Computed values

r²SCAN run on cubic Er2(CO3)3 (#199) (remark: 4f levels left out) finished: E_hull = 0.0 meV per atom, crystal density = 4.64 g/cm3
HSE06 run on orthorhombic Eu2Au4ZnGaIn2 (#21) finished: cell volume per atom = 23.3 A^3/atom
PET-OMAD-S (machine-learned potential) run on rhombohedral Al4NP3 (#160) finished: elastic stiffness c44 = 39.72 GPa, Poisson's ratio νH in the Hill approximation = 0.309, HV (empirical estimate) = 6.317 GPa, longitudinal sound speed in the polycrystalline material = 7.759 km s⁻¹, transverse elastic wave velocity in the polycrystal = 4.082 km s⁻¹, elastic-constant Debye temperature TD = 520.9 K
PBEsol run on Ti3MoCo2, (101) film, about 9 Å thick ({310} on the underlying cubic axes), with Ru for the outermost Co finished: work function Φ = 4.09 eV
PBEsol run on monoclinic La2FeRuGe2 (#11), 2 + 2 superlattice finished: B0 = 77 GPa
HSE06+SOC run on LaInO3 (Imma), holes finished: 600 K Seebeck coefficient when doped to 1e+18 carriers per cubic centimeter = 702 μV/K, 600 K Seebeck coefficient when doped to 1e+19 carriers per cubic centimeter = 504 μV/K, 600 K Seebeck coefficient when doped to 1e+20 carriers per cubic centimeter = 309 μV/K, 600 K Seebeck coefficient when doped to 1e+21 carriers per cubic centimeter = 149 μV/K
HSEsol run on trigonal PtPdNi2Si2 (#156) finished: DOS within ~0.2 eV of EF = 0.279 states/eV per atom
r²SCAN run on trigonal NH4Ga4F12 (#156), wavelength: 633, thickness: 10 finished: red–green coordinate a* = 48, b* = 61, CIELAB chroma = 77, solar absorptance of a flat surface = 53 %, visible light transmission (VLT) at 10 nm film thickness = 98 %, hyperbolic window width ΔE = 0.00 eV